We ran PBE on Au2InSn2Sb in P-4m2 and found that its unit-cell volume (6 atoms) is 156.5 Å³ and its volume per atom is 26.08 Å³. When C15 Co₂La is calculated with HSE06, the unit-cell volume (Z = 8) is 435.8 Å³ and the volume per atom is 18.16 Å³. We ran r2SCAN-L on MoWTa₂N₄ in P3m1, #156 and found that its unit-cell volume is 84.42 Å³, its number of formula units Z is 1 and its volume per atom is 10.55 Å³. We ran HSEsol on NaK₂SiH₃S₂ in I4cm, #108 and found that its unit-cell volume (36 atoms) is 720.4 Å³ and its volume per atom is 20.01 Å³. When NiMnS₂ in R-3m, #166 is calculated with PET-OMat-S (machine-learned potential), the unit-cell volume (hexagonal axes) is 174.3 Å³ and the number of formula units Z is 3. When NiRuSi₄ in R-3m, #166 is calculated with MACE-MPA-0 (machine-learned potential), the unit-cell volume (hexagonal axes, 18 atoms) is 258.7 Å³. When MnAuNbS4 in P2/m is calculated with r2SCAN+rVV10, the unit-cell volume (Z = 1) is 157.8 Å³. We ran r²SCAN on copper antimony ditelluride in Amm2, #38 and found that its unit-cell volume (Z = 2) is 202.8 Å³. When Nowotny–Juza lithium zinc arsenide is calculated with LDA, the unit-cell volume is 195.4 Å³ and the number of atoms in the cell is 12. When MnBaP₂S₈ in P-3, #147 is calculated with r2SCAN+rVV10, the unit-cell volume (Z = 1) is 252.2 Å³ and the volume per atom is 21.02 Å³. When FeNi₃ in I4/mmm, #139 is calculated with PBE, the unit-cell volume is 88.76 Å³, the number of atoms in the cell is 8 and the volume per atom is 11.10 Å³. We ran PET-OMat-S (machine-learned potential) on Pb4GeSe2Te3 in I4mm and found that its unit-cell volume (Z = 2) is 645.4 Å³. When calcium nitride in R-3c, #167 is calculated with r²SCAN, the unit-cell volume (hexagonal axes) is 547.4 Å³ and the number of atoms in the cell is 30. When AcCsSe₂ in P6₃/mmc, #194 is calculated with HSE06, the unit-cell volume is 309.8 Å³, the number of atoms in the cell is 8 and the volume per atom is 38.73 Å³. We ran PBEsol on Co₃NbV₂ in P4/mmm, #123 and found that its unit-cell volume is 73.44 Å³ and its number of atoms in the cell is 6. When AgBa₂ in R-3m, #166 is calculated with PBEsol, the unit-cell volume (hexagonal axes) is 433.0 Å³ and the number of formula units Z is 3. We ran PBEsol on cubic antiperovskite K₃OI and found that its unit-cell volume (5 atoms) is 146.2 Å³. We ran PBEsol+D3 on ordered In₀.₇₅Ga₀.₂₅Te in P3m1, #156 and found that its unit-cell volume (8 atoms) is 264.3 Å³. When cadmium telluride in P6₄22, #181 is calculated with PET-MAD-S 1.6 (machine-learned potential), the unit-cell volume is 188.2 Å³ and the number of atoms in the cell is 6. We ran r2SCAN+U on iseite (Mo₃Mn₂O₈) and found that its unit-cell volume (Z = 2) is 300.0 Å³. We ran SevenNet-0 (machine-learned potential) on ZrHfCSe in R3m, #160 and found that its unit-cell volume (hexagonal axes) is 196.6 Å³ and its number of atoms in the cell is 12. When Mg3MnS4 in P-43m is calculated with r²SCAN, the unit-cell volume (8 atoms) is 179.8 Å³. When Cu₃Au₂Pt₂ in P-1, #2 is calculated with MACE-MPA-0 (machine-learned potential), the unit-cell volume is 104.5 Å³, the number of atoms in the cell is 7 and the volume per atom is 14.93 Å³. We ran vdW-DF3-opt1 on PbBeS₂ in Pmc2₁, #26 and found that its unit-cell volume (Z = 2) is 178.8 Å³.